With r²SCAN, we obtain for a (111) slab of Ti₂VIr (space group Ama2, #40) (2 Ti termination above 2 Ir and, on the other side, TiV termination above TiV and 2 Ir) an average surface formation energy of 2.45 J m⁻² and an average isotropic surface stress (positive = tensile) of 1.2 N/m.
With r²SCAN+rVV10, we obtain for YAlSe₃ (space group Cmc2₁, #36) an electron band mass of 0.65 mₑ.